## Cu$_2$ZnSnSe$_3$S in No. 8, at T = 300 K
DFT-r2SCAN results
cubic forces at classical thermal displacements percent of harmonic: 22
four phonon percent of heat carrying phonons scattering: 15
tunnelling percent of conductivity: 2

## CaLu2O4 in Cmcm, at 300 K
DFT-r2SCAN results
cubic forces at classical thermal displacements percent of harmonic: 15
four phonon percent of heat carrying phonons scattering: 11
tunnelling percent of conductivity: 5